DFT results

Formula & Symmetry & System & Method & Remark & Result \\
\hline
monoclinic Hg$_{2}$ZnTe$_{3}$ & Cc, no. 9 & Te$_{\mathrm{Zn}}$ defect & r2SCAN+rVV10 with HSE06 band edges & - & number of singly occupied orbitals in the +2 charge state 0.00; number of singly occupied orbitals in the +1 charge state 1; number of singly occupied orbitals in the 0 charge state 0.00 \\
monoclinic CuCdAlTe$_{3}$ & Cm, no. 8 & V$_{\mathrm{Al}}$ defect & r2SCAN+rVV10 with HSE06 band edges & - & number of singly occupied orbitals in the 0 charge state 1; number of singly occupied orbitals in the -2 charge state 1; number of singly occupied orbitals in the -3 charge state 0.00 \\
trigonal CaMg$_{2}$Bi$_{2}$ & P$\bar{3}$m1, no. 164 & Al$_{\mathrm{Mg}}$ defect & r2SCAN+rVV10 with HSE06 band edges & - & number of singly occupied orbitals in the +1 charge state 0.00; number of singly occupied orbitals in the 0 charge state 1; number of singly occupied orbitals in the -1 charge state 0.00 \\
2H-MoS$_{2}$ & P6$_{3}$/mmc, no. 194 & Fe$_{\mathrm{i}}$ defect & r2SCAN+rVV10 with HSE06 band edges & - & number of singly occupied orbitals in the +2 charge state 4; number of singly occupied orbitals in the +1 charge state 3; number of singly occupied orbitals in the 0 charge state 2; number of singly occupied orbitals in the -1 charge state 1; number of singly occupied orbitals in the -2 charge state 0.00 \\
Mg2ZnN2 & I4/mmm & interstitial N & r2SCAN with HSE06 band edges & - & number of singly occupied orbitals in the +1 charge state 0.00; number of singly occupied orbitals in the 0 charge state 1; number of singly occupied orbitals in the -1 charge state 0.00; number of singly occupied orbitals in the -3 charge state 0.00 \\
tetragonal ZnAl$_{2}$GeN$_{4}$ & I$\bar{4}$2m, no. 121 & Ga$_{\mathrm{Ge}}$ defect & r2SCAN with HSE06 band edges & further charges may be stable & number of singly occupied orbitals in the 0 charge state 1; number of singly occupied orbitals in the -1 charge state 0.00 \\
Ag2CdSiTe4 & I-42m & Co on Cd's site & r2SCAN+rVV10 with HSE06 band edges & - & number of singly occupied orbitals in the +1 charge state 4; number of singly occupied orbitals in the 0 charge state 3; number of singly occupied orbitals in the -1 charge state 2 \\
As2TeSe2 & C2/m & Ge on As's site, site 4i at 0.3 0 0.86 & r2SCAN+rVV10 with HSE06 band edges & The perfect crystal gains by a distortion that a defect or a carrier set off in another calculation, so it is probably unstable at 0 K, and these numbers are for the undistorted form & number of singly occupied orbitals in the +1 charge state 0.00; number of singly occupied orbitals in the 0 charge state 1; number of singly occupied orbitals in the -1 charge state 0.00 \\
monoclinic Ca$_{4}$Al$_{2}$Si$_{2}$O$_{11}$ & C2, no. 5 & V$_{\mathrm{O}}$ defect, crystallographic site 4c, frac. coords. [0.22, 0.23, 0.99] & r2SCAN with HSE06 band edges & further charges may be stable & number of singly occupied orbitals in the +2 charge state 0.00; number of singly occupied orbitals in the +1 charge state 1; number of singly occupied orbitals in the 0 charge state 0.00 \\
cubic ordered In$_{0.75}$Ga$_{0.25}$P & P$\bar{4}$3m, no. 215 & P$_{\mathrm{i}}$ defect & r2SCAN with HSE06 band edges & - & number of singly occupied orbitals in the +1 charge state 0.00; number of singly occupied orbitals in the 0 charge state 1; number of singly occupied orbitals in the -1 charge state 0.00 \\
wurtzite AlSb & P63mc & Sb on Al's site & r2SCAN+rVV10 with HSE06 band edges & further charges may be stable & number of singly occupied orbitals in the +2 charge state 0.00; number of singly occupied orbitals in the +1 charge state 1; number of singly occupied orbitals in the 0 charge state 0.00; number of singly occupied orbitals in the -2 charge state 0.00 \\
oldhamite (CaS) & - & S$_{\mathrm{i}}$ defect & r2SCAN with HSE06 band edges & - & number of singly occupied orbitals in the +1 charge state 1; number of singly occupied orbitals in the 0 charge state 0.00 \\